Calculated properties

## PF₃ [P2₁3, #198]
a learned potential, harmonic, on a structure that the potential relaxed and DFT didn't results
lowest Γ-point optical phonon frequency from a machine-learned potential (negative if imaginary): 26 cm-1
ML-potential frequency of the top Gamma-point phonon excluding the LO shift: 893 cm-1
lowest vibrational wavenumber among modes that double the unit cell (machine-learned force field, negative when imaginary): -11 cm-1
phonon ω_max (MLIP): 909 cm-1